compound  symmetry  functional  remark  total spin moment [μB/formula unit]
Pd4Au3Al  I4/mmm  DFT (r2SCAN)  -  0.00
K<sub>2</sub>GeOS<sub>2</sub>  Cmc2<sub>1</sub>  DFT (r2SCAN)  -  0.00
EuGaGeH  P3m1  DFT (r2SCAN)  -  6.99
AuInV<sub>4</sub>Se<sub>8</sub>  F-43m  DFT-PBEsol  another spin order may be lower  7.79